DFT results

1. rhombohedral CsCr(CO₃)₂ [R3̄]: r2SCAN+U net magnetic moment 0.3 μB per atom